Simulation summary

crystal & space group & theory & remark & result \\
\hline
ordered Ta$_{0.5}$Nb$_{0.5}$Cl$_3$Br & C2 & rev-vdW-DF2 & - & unit cell volume (20 atoms) 510.0 Å³; volume per atom 25.50 Å³ \\
Sn$_4$S$_7$Se & R3m & MACE-MPA-0+D3(BJ) (machine-learned potential) & - & unit-cell volume (hexagonal axes) 831.9 Å³; number of formula units Z 3 \\
Pb2MnAlS5 & Cmc21 & r2SCAN & - & cell volume V (Z = 4) 814.3 Å³; volume per atom 22.62 Å³ \\
Ga$_3$CrTi$_4$ & I4/mcm & r2SCAN & - & volume of the conventional unit cell (32 atoms) 507.2 Å³ \\
Bi$_2$MgO$_6$ & P-31m & rev-vdW-DF2 & - & cell volume V 118.5 Å³; number of atoms in the cell 9 \\
GaCoV$_2$ & Immm & r2SCAN & - & unit cell volume 98.71 Å³; number of atoms in the cell 8 \\
Cu2InBSe4 & I-42m & r²SCAN+rVV10 & - & cell volume 322.4 Å³; number of atoms in the cell 16; volume per atom 20.15 Å³ \\
AuTa & P4/mmm & PBEsol+SOC & - & volume of the unit cell 33.82 Å³; number of atoms in the cell 2 \\
BeSnF6 & P21/c & r²SCAN+rVV10 & - & unit cell volume 430.7 Å³; number of formula units Z 4 \\
GaCo$_6$Mo & P4/mmm & SevenNet-l3i5 (machine-learned potential) & - & conventional cell volume 92.34 Å³; number of formula units Z 1 \\
SnCdCu$_2$Se$_2$S$_2$ & Fmm2 & r²SCAN50 & - & unit cell volume (32 atoms) 728.0 Å³; volume per atom 22.75 Å³ \\
ordered LiSnBr$_{0.5}$Cl$_{2.5}$ & P1 & HSEsol & - & cell volume 250.8 Å³; number of atoms in the cell 10 \\
AlInPSb & P222$_1$ & PET-MAD-S 1.6 (machine-learned potential) & - & unit cell volume 217.9 Å³; number of formula units Z 2 \\
Zr$_2$Se & P6$_3$/mmc & GFN1-xTB (tight binding) & doubtful: it relaxed to a cell whose proportions differ from the given one's by over 8% & volume of the unit cell 160.1 Å³; number of atoms in the cell 6; volume per atom 26.68 Å³ \\
ThMn2Zn2 & I4/mmm & r2SCAN & - & cell volume (Z = 2) 192.7 Å³ \\
TiNa$_2$As$_2$ & Ibam & r²SCAN+rVV10 & - & cell volume V (Z = 4) 504.0 Å³; volume per atom 25.20 Å³ \\
CeKRb$_2$F$_6$ & P2$_1$/c & r²SCAN+U & - & cell volume V 418.8 Å³; number of atoms in the cell 20 \\
AlIn & R-3m & LDA & doubtful: it relaxed to a cell whose proportions differ from the given one's by over 8% & volume of the unit cell (hexagonal axes) 124.6 Å³; number of formula units Z 3 \\
CuAuSb$_2$ & P-3m1 & PBEsol & - & unit cell volume 83.80 Å³; number of atoms in the cell 4 \\
Al$_2$In$_2$PAs$_3$ & Pmm2 & MACE-MPA-0+D3(BJ) (machine-learned potential) & - & volume of the conventional unit cell 198.0 Å³; number of formula units Z 1; volume per atom 24.75 Å³ \\
Al$_{16}$Zn$_8$O$_{31}$ & R3m & r2SCAN & - & unit cell volume (hexagonal axes, 165 atoms) 1574 Å³; volume per atom 9.540 Å³ \\
D022 Pt$_3$V & - & r2SCAN & - & cell volume (8 atoms) 117.9 Å³; volume per atom 14.74 Å³ \\
LiFeAsO$_5$H & P-1 & r²SCAN+rVV10 & - & unit cell volume (Z = 2) 184.5 Å³ \\
GaCdCuTe$_3$ & Cm & r²SCAN+rVV10 & - & unit-cell volume 352.3 Å³; number of formula units Z 2 \\
Y$_4$Te$_3$ & R-3m & r²SCAN+rVV10 & - & volume of the conventional unit cell (hexagonal axes, 21 atoms) 636.9 Å³ \\
PbCu2SiS4 & Pmn21 & HSE06 & - & unit cell volume (16 atoms) 334.9 Å³ \\
ordered GaSb$_{0.875}$P$_{0.125}$ & P3m1 & BEEF-vdW & - & unit cell volume (16 atoms) 468.1 Å³ \\
inverse Heusler GaNiFe$_2$ & - & PBE & - & cell volume 190.7 Å³; number of atoms in the cell 16; volume per atom 11.92 Å³ \\
ZnSr$_2$PAs & Cmc2$_1$ & r2SCAN & - & volume of the conventional unit cell 525.1 Å³; number of formula units Z 4; volume per atom 26.26 Å³ \\
Hg$_2$PdRb$_2$Cl$_8$ & C2/m & r²SCAN+D3(BJ)-ATM & - & volume of the unit cell (Z = 2) 713.7 Å³ \\
Mo$_4$NbTi & F-43m & r2SCAN & - & unit-cell volume 406.7 Å³; number of atoms in the cell 24 \\
Mo3W & Fm-3m & PBEsol & - & unit cell volume (16 atoms) 246.7 Å³ \\